Calculations on tetragonal Mn2Co3Pd3 in #115 with DFT-PBE (remark: doubtful; another spin order may be lower) yield a total spin moment of 13.06 μB/formula unit.